DFT results

HSE06 gives the nickel interstitial (Niᵢ) in a-Hf₀.₁₆₆₇Si₀.₁₆₆₇O₀.₆₆₆₇ (mean across sites) (remark: this method missed its lab check; a learned potential made the glass; only 3 of 6 sites gave a value) a vertical level position in the gap measured from E_V, charge change +3 to +2 of 1.57 eV and a +3 → +2 charge transition level below the conduction band bottom, atoms fixed in the relaxed structure of charge state +3 of 4.37 eV.

HSE06 predicts that S on O's site in amorphous HfAl2O5 (mean over sites) (remark: this method missed its lab check; a learned potential made the glass; only 2 of 6 sites gave a value) has a vertical level position in the gap measured from E_V, charge change +1 to +2 of -0.26 eV, a +1 → +2 charge transition level below the conduction band bottom, atoms fixed in the relaxed structure of charge state +1 of 6.02 eV, a vertical level position in the gap measured from E_V, charge change -1 to 0 of 4.26 eV and a -1 → 0 charge transition level below the conduction band bottom, atoms fixed in the relaxed structure of charge state -1 of 1.43 eV.

HSE06 gives indium substituting for hafnium (In_Hf) in a-Hf₀.₃₃₃₃O₀.₆₆₆₇ (mean across sites) (remark: this method missed its lab check; a learned potential made the glass) a vertical level position in the gap measured from E_V, charge change -3 to -2 of 2.66 eV and a -3 → -2 charge transition level below the conduction band bottom, atoms fixed in the relaxed structure of charge state -3 of 2.96 eV.

HSE06 gives interstitial Ag in amorphous MgAl2O4 (mean over sites) (remark: this method missed its lab check; a learned potential made the glass; only 3 of 6 sites gave a value; often inside a band) a vertical level position in the gap measured from E_V, charge change +1 to +2 of -0.76 eV and a +1 → +2 charge transition level below the conduction band bottom, atoms fixed in the relaxed structure of charge state +1 of 6.03 eV.

HSE06 predicts that the nickel interstitial (Niᵢ) in a-Ta₀.₂₈₅₇O₀.₇₁₄₃ (mean across sites) (remark: this method missed its lab check; a learned potential made the glass; only 2 of 6 sites gave a value) has a vertical level position in the gap measured from E_V, charge change +2 to +3 of -0.04 eV and a +2 → +3 charge transition level below the conduction band bottom, atoms fixed in the relaxed structure of charge state +2 of 5.01 eV.

HSE06 predicts that the silver interstitial (Agᵢ) in a-Si–N (42.9 at.% Si and 57.1 at.% N) (mean across sites) (remark: this method missed its lab check in oxides; a learned potential made the glass; only 1 of 6 sites gave a value) has a vertical level position in the gap measured from E_V, charge change +3 to +2 of 0.01 eV and a +3 → +2 charge transition level below the conduction band bottom, atoms fixed in the relaxed structure of charge state +3 of 4.47 eV.

HSE06 predicts that an oxygen self-interstitial (Oᵢ) in a-La₀.₁₈₁₈Si₀.₁₈₁₈O₀.₆₃₆₄ (mean across sites) (remark: this method missed its lab check; a learned potential made the glass; only 2 of 6 sites gave a value) has a vertical level position in the gap measured from E_V, charge change 0 to +1 of -0.21 eV and a 0 → +1 charge transition level below the conduction band bottom, atoms fixed in the relaxed structure of charge state 0 of 6.24 eV.

HSE06 gives O vacancy in amorphous WO3 (mean over sites) (remark: this method missed its lab check; a learned potential made the glass; only 2 of 6 sites gave a value) a vertical level position in the gap measured from E_V, charge change 0 to +1 of 2.89 eV and a 0 → +1 charge transition level below the conduction band bottom, atoms fixed in the relaxed structure of charge state 0 of 0.96 eV.

HSE06 predicts that fluorine substituting for oxygen (F_O) in a-Si₀.₃₆₃₆N₀.₁₈₁₈O₀.₄₅₄₅ (mean across sites) (remark: this method missed its lab check in oxides; a learned potential made the glass; HSE06 spreads holes too much in silica; only 3 of 6 sites gave a value) has a vertical level position in the gap measured from E_V, charge change 0 to +1 of 0.40 eV and a 0 → +1 charge transition level below the conduction band bottom, atoms fixed in the relaxed structure of charge state 0 of 4.96 eV.

HSE06 predicts that lead substituting for hafnium (Pb_Hf) in a-La₀.₁₈₁₈Hf₀.₁₈₁₈O₀.₆₃₆₄ (mean across sites) (remark: this method missed its lab check; a learned potential made the glass) has a vertical level position in the gap measured from E_V, charge change 0 to -1 of 4.41 eV, a 0 → -1 charge transition level below the conduction band bottom, atoms fixed in the relaxed structure of charge state 0 of 0.92 eV, a vertical level position in the gap measured from E_V, charge change -1 to 0 of 1.28 eV, a -1 → 0 charge transition level below the conduction band bottom, atoms fixed in the relaxed structure of charge state -1 of 4.05 eV, a vertical level position in the gap measured from E_V, charge change -1 to -2 of 3.45 eV and a -1 → -2 charge transition level below the conduction band bottom, atoms fixed in the relaxed structure of charge state -1 of 1.88 eV.

HSE06 gives ytterbium substituting for lanthanum (Yb_La) in a-La₀.₄O₀.₆ (mean across sites) (remark: this method missed its lab check; a learned potential made the glass) a vertical level position in the gap measured from E_V, charge change +1 to 0 of 2.18 eV, a +1 → 0 charge transition level below the conduction band bottom, atoms fixed in the relaxed structure of charge state +1 of 2.59 eV, a vertical level position in the gap measured from E_V, charge change -1 to 0 of 2.71 eV and a -1 → 0 charge transition level below the conduction band bottom, atoms fixed in the relaxed structure of charge state -1 of 2.05 eV.

HSE06 gives arsenic substituting for aluminum (As_Al) in a-Al₀.₅N₀.₅ (mean across sites) (remark: this method missed its lab check in oxides; a learned potential made the glass; only 2 of 6 sites gave a value) a vertical level position in the gap measured from E_V, charge change +2 to +1 of 2.81 eV and a +2 → +1 charge transition level below the conduction band bottom, atoms fixed in the relaxed structure of charge state +2 of 0.73 eV.

HSE06 predicts that tantalum substituting for silicon (Ta_Si) in a-Si₀.₄N₀.₄O₀.₂ (mean across sites) (remark: this method missed its lab check in oxides; a learned potential made the glass) has a vertical level position in the gap measured from E_V, charge change -1 to 0 of 1.84 eV and a -1 → 0 charge transition level below the conduction band bottom, atoms fixed in the relaxed structure of charge state -1 of 2.83 eV.

HSE06 predicts that carbon substituting for yttrium (C_Y) in a-Y₀.₄O₀.₆ (mean across sites) (remark: this method missed its lab check; a learned potential made the glass) has a vertical level position in the gap measured from E_V, charge change 0 to +1 of 1.10 eV, a 0 → +1 charge transition level below the conduction band bottom, atoms fixed in the relaxed structure of charge state 0 of 4.05 eV, a vertical level position in the gap measured from E_V, charge change -1 to 0 of 0.40 eV and a -1 → 0 charge transition level below the conduction band bottom, atoms fixed in the relaxed structure of charge state -1 of 4.76 eV.

HSE06 gives an oxygen self-interstitial (Oᵢ) in a-Sn₀.₃₃₃₃O₀.₆₆₆₇ (mean across sites) (remark: this method missed its lab check; a learned potential made the glass; only 3 of 6 sites gave a value) a vertical level position in the gap measured from E_V, charge change 0 to +1 of 0.22 eV, a 0 → +1 charge transition level below the conduction band bottom, atoms fixed in the relaxed structure of charge state 0 of 2.08 eV, a vertical level position in the gap measured from E_V, charge change -2 to -1 of 0.36 eV and a -2 → -1 charge transition level below the conduction band bottom, atoms fixed in the relaxed structure of charge state -2 of 2.00 eV.

HSE06 gives the copper interstitial (Cuᵢ) in a-Zr₀.₃₃₃₃O₀.₆₆₆₇ (mean across sites) (remark: this method missed its lab check; a learned potential made the glass; only 3 of 6 sites gave a value; often inside a band) a vertical level position in the gap measured from E_V, charge change +2 to +3 of -0.36 eV and a +2 → +3 charge transition level below the conduction band bottom, atoms fixed in the relaxed structure of charge state +2 of 5.55 eV.